Simulation summary

r2SCAN+U run on trigonal FePdTeO6 (P312) finished: net magnetic moment = 0.00 μB/formula unit
revPBE run on hexagonal FeGe (P6/mmm) (remark: in its own antiferromagnetic order) finished: net magnetic moment = 0.00 μB/formula unit
r2SCAN+rVV10 run on orthorhombic Ag2GeTe2Se (Cmc21) finished: net magnetic moment = 0.00 μB/formula unit
r2SCAN+rVV10 run on orthorhombic CuNi3 intermetallic (Fmmm) (remark: another spin order may be lower) finished: net magnetic moment = 1.93 μB/formula unit
DFT-r2SCAN run on CoS2 (Pa-3) finished: net magnetic moment = 1.00 μB/formula unit
r2SCAN+rVV10 run on monoclinic Ca3PtSn3 intermetallic (C2/m) finished: net magnetic moment = 0.00 μB/formula unit
DFT-HSE06 run on hexagonal copper gold scandium oxide (Cu4AuSc5O10) (P63/mmc) finished: net magnetic moment = 0.00 μB/formula unit
DFT-r2SCAN run on La4Cu3RhO12 (P21/c) finished: net magnetic moment = 0.00 μB/formula unit
DFT-r2SCAN run on cubic In2Si2O5 (Fm-3m) finished: net magnetic moment = 0.00 μB/formula unit
MS2 run on B19 TiPd finished: net magnetic moment = 0.00 μB/formula unit
r2SCAN+U run on Ba2FeWO6 double perovskite (Fm-3m) finished: net magnetic moment = 0.00 μB/formula unit
DFT-PBE run on tetragonal Au3Cd intermetallic (I4/mmm) finished: net magnetic moment = 0.00 μB/formula unit
DFT-PBEsol run on orthorhombic titanium cobalt silver carbide (Ti5Co2AgC5) (Pmma) (remark: the magnetic order is undecided) finished: net magnetic moment = 2.82 μB/formula unit
DFT-r2SCAN run on hexagonal NaPd3Hg5 intermetallic (P6/mmm) finished: net magnetic moment = 0.00 μB/formula unit
DFT-r2SCAN run on SnSO4 (Pnma) finished: net magnetic moment = 0.00 μB/formula unit
r2SCAN+D4 run on zavaritskite (bismuth oxyfluoride) (P4/nmm) finished: net magnetic moment = 0.00 μB/formula unit
r2SCAN+U run on spinel cobalt ferrite (Fd-3m) finished: net magnetic moment = 7.0 μB/formula unit
DFT-PBEsol run on rhombohedral TlInMnSnI6 (R3) (remark: another spin order may be lower) finished: net magnetic moment = 5.0 μB/formula unit
DFT-HSE06 run on cubic Cd4B6O13 (I-43m) finished: net magnetic moment = 0.00 μB/formula unit
WC run on Mo2FeB2 (P4/mbm) (remark: other calculations of this phase find no net moment) finished: net magnetic moment = 1.80 μB/formula unit
r2SCAN+U run on PbFe3(P2O7)2 (P21/c) finished: net magnetic moment = 0.00 μB/formula unit
DFT-r2SCAN run on monoclinic barium tantalum sulfide (Ba4Ta2S9) (P2/c) finished: net magnetic moment = 0.00 μB/formula unit
r2SCAN+rVV10 run on monoclinic cesium indium arsenide (Cs6InAs3) (P21/m) finished: net magnetic moment = 0.00 μB/formula unit
DFT-r2SCAN run on cubic HfRuCo4 intermetallic (F-43m) finished: net magnetic moment = 7.54 μB/formula unit